- Tl₃UCl₇ (P1): r2SCAN+U energy above hull 21 meV/atom, density 5.14 g/cm³
- C₁₀H₁₀N₆ (P1̄): r2SCAN+rVV10 energy above hull 292 meV/atom, cohesive energy 4.88 eV/atom, density 1.45 g/cm³